First-principles data

r2SCAN gives rhombohedral U2Ru3Be in R-3m, No. 166 an E_form of -0.3 eV atom⁻¹.
PBEsol predicts that tetragonal MoSn2 in I4/mcm, No. 140 has an E_form of -0.1 eV atom⁻¹.
r2SCAN predicts that rhombohedral ordered ZrSb0.5As0.5 in R3m, No. 160 has an E_form of -1.1 eV atom⁻¹.
r2SCAN gives tetragonal Y2IrGe2 in P4/mbm, No. 127 an E_form of -1.0 eV atom⁻¹.
r2SCAN predicts that cubic NbCo4Pt in F-43m, No. 216 has an E_form of -0.2 eV atom⁻¹.
HSE06 gives monoclinic NdPaC2 in P2/m, No. 10 an E_form of -0.4 eV atom⁻¹.
PBEsol predicts that Zn4Zr3TiN8 in P3m1 has an E_form of -1.0 eV atom⁻¹.
HSE06+D3(BJ) predicts that orthorhombic Hf4Ni4BiSb3 in Fmm2, No. 42 has an E_form of -0.4 eV atom⁻¹.